First-principles data

r²SCAN+U+rVV10 run on Cr(OH)2F·H2O (No. 4) finished: unit cell volume = 147.1 Å³, number of atoms in the cell = 18
MACE-MPA-0 (machine-learned potential) run on Pb3 S2 Te1 (No. 15) finished: volume of the conventional unit cell (24 atoms) = 721.3 Å³
DFT (r2SCAN) run on Pb1 Se2 Ta1 (No. 187) finished: cell volume = 93.72 Å³, number of atoms in the cell = 4
DFT (PBE) run on Ce1 Ge2 Mg2 (No. 164) finished: conventional cell volume (5 atoms) = 119.4 Å³, volume per atom = 23.88 Å³
DFT (PBEsol) run on Al1 Mo2 Ru1 (No. 40) finished: conventional cell volume (16 atoms) = 231.8 Å³
r²SCAN+D3(BJ)-ATM run on C12H4I4O2S4 (P-1) finished: unit-cell volume (26 atoms) = 443.6 Å³
DFT (LDA) run on Y2ScCu3O6 (C2/m) finished: cell volume V (24 atoms) = 331.7 Å³
DFT (r2SCAN) run on N5 Nb2 Ti2 V1 (No. 160) finished: cell volume V (hexagonal axes, Z = 3) = 298.4 Å³, volume per atom = 9.947 Å³
EAM (force field) run on Au1 Ni1 Pd2 (No. 166) finished: unit cell volume (hexagonal axes) = 175.6 Å³, number of atoms in the cell = 12
DFT (PBEsol) run on Ca2 N2 Zn1 (No. 139) finished: unit cell volume = 156.1 Å³, number of formula units Z = 2
DFT (r2SCAN) run on Pt1 Rb2 Se2 (No. 71) finished: unit cell volume (Z = 2) = 295.5 Å³, volume per atom = 29.55 Å³
DFT (r2SCAN) run on Rb3Mo2I9 (R3m) finished: cell volume (hexagonal axes) = 1754 Å³, number of formula units Z = 3, volume per atom = 41.77 Å³
DFT (r2SCAN) run on Al1 Mo1 Ti2 (No. 123) finished: unit cell volume (4 atoms) = 64.20 Å³
HSE06+D3 run on Cs2 Ge1 Mg1 Se4 (No. 134) finished: unit cell volume (Z = 2) = 469.3 Å³, volume per atom = 29.33 Å³
DFT (r2SCAN) run on C1 Si13 (No. 146) finished: conventional cell volume (hexagonal axes, 42 atoms) = 771.3 Å³
DFT (PBEsol) run on Al2 Bi1 La1 O6 (No. 164) finished: unit-cell volume (10 atoms) = 131.0 Å³
rev-vdW-DF2 run on S1 Se1 W1 (No. 8) finished: cell volume = 235.1 Å³, number of atoms in the cell = 12
DFT (PBEsol) run on Mo2AlC MAX phase finished: cell volume (Z = 2) = 104.2 Å³, volume per atom = 13.02 Å³
DFT (r2SCAN) run on Al2 As3 Ga1 In1 Sb1 (No. 8) finished: volume of the conventional unit cell = 334.5 Å³, number of atoms in the cell = 16, volume per atom = 20.91 Å³
r²SCAN+D3(BJ) run on Sb2 Se5 Sn1 (No. 1) finished: cell volume V (Z = 1) = 267.2 Å³
DFT (r2SCAN) run on Cd1 Cu1 F4 (No. 140) finished: unit-cell volume = 292.1 Å³, number of formula units Z = 4, volume per atom = 12.17 Å³
DFT (PBEsol) run on As1 Ga2 Sb1 (No. 156) finished: cell volume = 204.6 Å³, number of formula units Z = 2
hybrid DFT (HSE06) run on GaAl3N2P2 (P3m1) finished: cell volume (8 atoms) = 122.2 Å³
DFT (PBEsol) run on VCoB (P-62m) finished: volume of the conventional unit cell (Z = 3) = 83.07 Å³